Within r²SCAN + SOC, p-type carriers in spinel zinc aluminum selenide is found to have a Seebeck coefficient at 900 K (doping 1e+18 per cm³) of 764 μV/K, a Seebeck coefficient at 900 K (doping 1e+19 per cm³) of 565 μV/K, a Seebeck coefficient at 900 K (doping 1e+20 per cm³) of 367 μV/K and a Seebeck coefficient at 900 K (doping 1e+21 per cm³) of 169 μV/K.